Simulation summary

[DFT-r2SCAN] La4PdAg3 (Pmm2): longest distance from La to its first shell of neighbours = 3.398 Å
[DFT-PBEsol] LaCe2In2 (Imm2), -1.6% uniaxial strain along [100]: longest distance from La to its first shell of neighbours = 3.856 Å, mean transverse strain = 0.709 %